- Ga2CdZr in P4/mmm: DFT-PBEsol C13 66.43 GPa, C33 188.6 GPa, C44 52.19 GPa, Hill-averaged Poisson ratio 0.273, polycrystalline longitudinal sound velocity 4.739 km/s, S-wave velocity of the polycrystalline material 2.647 km/s
- CdAlLa2 in P4/mmm: DFT-PBEsol C13 47.05 GPa, C33 68.28 GPa, C44 35.05 GPa, Hill-averaged Poisson ratio 0.308, polycrystalline longitudinal sound velocity 3.555 km/s, S-wave velocity of the polycrystalline material 1.874 km/s
- Mg5SrAs4 in P-3m1: DFT-PBEsol C13 28.34 GPa, C33 91.44 GPa, C44 31.83 GPa, Hill-averaged Poisson ratio 0.267, polycrystalline longitudinal sound velocity 5.018 km/s, S-wave velocity of the polycrystalline material 2.828 km/s
- Ni7Zr in P-6m2, fixed NbNi7 cell: DFT-PBEsol C13 165.1 GPa, C33 398.3 GPa, C44 67.34 GPa, largest on-site spin moment 0.262 μB, Hill-averaged Poisson ratio 0.353, polycrystalline longitudinal sound velocity 6.016 km/s
- AuRb3I2 in I4/mmm: DFT-PBEsol C13 2.72 GPa, C33 27.15 GPa, C44 2.67 GPa, Hill-averaged Poisson ratio 0.295, polycrystalline longitudinal sound velocity 2.055 km/s, S-wave velocity of the polycrystalline material 1.108 km/s
- BeLiAs in P6_3mc: DFT-PBEsol C13 25.18 GPa, C33 147.5 GPa, C44 64.97 GPa, Hill-averaged Poisson ratio 0.166, polycrystalline longitudinal sound velocity 6.453 km/s, S-wave velocity of the polycrystalline material 4.084 km/s
- AlFe6Ge in P4/mmm: DFT-PBEsol C13 176.0 GPa, C33 249.5 GPa, C44 135.9 GPa, largest on-site spin moment 2.317 μB, Hill-averaged Poisson ratio 0.325, polycrystalline longitudinal sound velocity 6.276 km/s
- Ti3IrCo2 in P-3m1: DFT-r2SCAN C13 123.0 GPa, C33 314.6 GPa, C44 87.20 GPa, largest on-site spin moment 1.592 μB, Hill-averaged Poisson ratio 0.292, polycrystalline longitudinal sound velocity 5.864 km/s